Simulation summary

Calculations on SrCaZnP<sub>2</sub> (Cmc2<sub>1</sub>, #36) with DFT-r2SCAN yield a cell volume (Z = 4) of 466.2 Å³. Calculations on Zr<sub>3</sub>GaC (Cmcm, #63) with DFT-PBEsol yield a cell volume (Z = 4) of 346.1 Å³. Calculations on TaRh2 (C2/m) with PET-OMat-S (machine-learned potential) yield a cell volume (12 atoms) of 183.7 Å³. With DFT-HSE06, we obtain for InGa<sub>4</sub>P<sub>2</sub>As<sub>3</sub> (R3m, #160) a cell volume (hexagonal axes) of 688.8 Å³ and a number of formula units Z of 3. Calculations on Ca<sub>4</sub>Ta<sub>2</sub>O<sub>9</sub> (P-3c1, #165) with r2SCAN+rVV10 yield a cell volume (Z = 2) of 399.6 Å³. With DFT-HSE06, we obtain for HfZrTi2Nb2N6 (Amm2) a cell volume (24 atoms) of 255.6 Å³. Calculations on Ga<sub>7</sub>YP<sub>8</sub> (P3m1, #156) with RPBE yield a cell volume (16 atoms) of 367.6 Å³. With DFT-r2SCAN, we obtain for Zr<sub>6</sub>Pt<sub>7</sub>Ga<sub>16</sub> (Fm-3m, #225) a cell volume of 1923 Å³ and a number of formula units Z of 4.